Computed values

| crystal | space group | theory | net magnetic moment [μB/atom] |
|---|---|---|---|
| AcCs2LaO4 | P-3m1 | r2SCAN | 0.0 |
| ZrPdCuIn | F-43m | r2SCAN | 0.0 |
| BiClHgO2 | Pnma | r²SCAN+rVV10 | 0.0 |
| BaCo2O4 | P21/m | r²SCAN+U | 0.0 |
| CaP2Sn2 | P63/mmc | r2SCAN | 0.0 |
| Cs2I4Pt | P4/mmm | r2SCAN | 0.0 |
| CsCrVF6 | Imma | r²SCAN+U | 0.7 |
| Cs2H6LiY | Fm-3m | r²SCAN+rVV10 | 0.0 |
| CuLiZn2 | P4/mmm | r2SCAN | 0.0 |
| Ga2S6SiSn | P1 | r²SCAN+rVV10 | 0.0 |
| Pb2Rh | I4/mmm | PBE | 0.0 |
| Cs2CrZrN4 | I-4 | PBE | 0.0 |
| Ac2Te3Cl | P21/c | r²SCAN+D4 | 0.0 |
| RuSb2Zr6 | P-6 | r2SCAN | 0.0 |
| Cl3Lu | C2/m | r2SCAN | 0.0 |
| LiSrAlF6 | P-31c | r2SCAN | 0.0 |
| Cs2MgGeF6 | Fm-3m | r²SCAN+rVV10 | 0.0 |
| CuPtSi | Pnma | r2SCAN | 0.0 |
| Cu2O8Pt3 | C2/m | r2SCAN | 0.2 |
| Nb5Pt3 | C2 | PBE | 0.0 |
| SrHPO4 | P1 | r²SCAN+rVV10 | 0.0 |
| CsCu2NbSe4 | Ama2 | r²SCAN+rVV10 | 0.0 |
| Na2O8S2 | P-1 | r2SCAN | 0.0 |
| As2CuLi5 | Pmmn | r²SCAN+rVV10 | 0.0 |